When Zn3Rh2Y [P6/mmm] is calculated with DFT (r2SCAN), the ΔEf is -0.59 eV per atom.
When RhHfP [F-43m] is calculated with RPA@r2SCAN, the ΔEf is -1.00 eV per atom.
When VRu2O4F2 [Pbcn] is calculated with r2SCAN+U, the ΔEf is -1.84 eV per atom.
When InZnMg2 [I4/mmm] is calculated with DFT (r2SCAN), the ΔEf is -0.07 eV per atom.
When Al6AuCuTh2 [P4mm] is calculated with DFT (r2SCAN), the ΔEf is -0.54 eV per atom.
We ran DFT (r2SCAN) on GaRh4Sc2Ge [P4/mmm] and found that its ΔEf is -0.96 eV per atom.
We ran DFT-PBEsol on ordered ZnS0.2Se0.8 [I4/mmm] and found that its ΔEf is -0.43 eV per atom.
When RbLiCdSe2 [I-4m2] is calculated with r2SCAN+rVV10, the ΔEf is -1.21 eV per atom.
When Zn3HfRh8 [P3m1] is calculated with r2SCAN+SOC, the ΔEf is -0.18 eV per atom.
When Ni7Sc3Si4 [C2/m] is calculated with DFT (r2SCAN), the ΔEf is -0.74 eV per atom.
When petedunnite (CaZnSi2O6) [C2/c] is calculated with DFT (r2SCAN), the ΔEf is -2.87 eV per atom.
We ran r2SCAN+U on VSn2TlF8 [P-1] and found that its ΔEf is -2.58 eV per atom.
When Rb3OI [Pm-3m] is calculated with hybrid DFT (HSE06), the ΔEf is -1.25 eV per atom.
When Ti2GaSiN5 [C2/c] is calculated with DFT (r2SCAN), the ΔEf is -1.27 eV per atom.
When TaNb2W [Fm-3m] is calculated with DFT (r2SCAN), the ΔEf is -0.01 eV per atom.
When MnCu3 [Pm-3m] is calculated with DFT (r2SCAN), the ΔEf is 0.01 eV per atom.
We ran DFT-PBEsol on ordered K0.5Na0.5F [R-3m] and found that its ΔEf is -2.42 eV per atom.
We ran DFT (r2SCAN) on Pd17La2 [R-3m] and found that its ΔEf is -0.36 eV per atom.
We ran PET-OMat-S (machine-learned potential) on Mo3VN4 [P-6m2] and found that its ΔEf is -0.67 eV per atom.
We ran r2SCAN+rVV10 on RuTlCs2I6 [R-3] and found that its ΔEf is -0.89 eV per atom.
We ran DFT (r2SCAN) on Pt2Rh6Co [C2/m] and found that its ΔEf is -0.01 eV per atom.
When Sn3RbCl7 [C2/m] is calculated with r2SCAN+rVV10, the ΔEf is -1.37 eV per atom.
We ran DFT (r2SCAN) on PtTiSi [F-43m] and found that its ΔEf is -1.06 eV per atom.
We ran DFT (r2SCAN) on Sc3MgCO3 [Pm-3m] and found that its ΔEf is -2.59 eV per atom.
When KRhUS3 [Cmcm] is calculated with DFT (r2SCAN), the ΔEf is -1.39 eV per atom.
We ran DFT (LDA) on ordered AuSn0.75Ge0.25As [P1] (remark: doubtful: it includes the strain energy of another functional's geometry) and found that its ΔEf is -0.06 eV per atom.
We ran DFT (r2SCAN) on VBaOF5 [Pbcm] and found that its ΔEf is -3.45 eV per atom.
When Cu8Ru3Ni [P-3m1] is calculated with PET-OMat-S (machine-learned potential), the ΔEf is 0.16 eV per atom.
We ran r2SCAN+rVV10 on MgRbAsI6 [P312] and found that its ΔEf is -0.83 eV per atom.
We ran PET-MAD-S 1.6 (machine-learned potential) on IrRaNaH6 [F-43m] and found that its ΔEf is -0.52 eV per atom.
When Ca4ZrTi3Ge4O20 [P-1] is calculated with DFT (r2SCAN), the ΔEf is -2.89 eV per atom.
We ran DFT (r2SCAN) on Ag2CdSiSTe3 [Cm] (Cm order with 50% unlike pairs) and found that its ΔEf is -0.29 eV per atom.